At the PET-OMATPES, in a cluster expansion on structures that the potential relaxed and DFT didn't level, B2 NiAl (pair: Al Ni) (remark: or higher) shows an order–disorder transition temperature from an MLIP-based cluster expansion of 4000 K and a complete disordering temperature (MLIP-based cluster expansion) of 4000 K.
According to PET-MAD, in a cluster expansion on structures that the potential relaxed and DFT didn't, hexagonal Zr3Nb2Sn3B in P6_3/mcm (pair: Nb Zr) has an order–disorder transition temperature from an MLIP-based cluster expansion of 1638 K, a proportion of antisites at 1000 K predicted by a cluster expansion of machine learning interatomic potential energies of 12.6 % and an energy of ordering from the cluster expansion of a machine-learned force field of 56 meV atom⁻¹.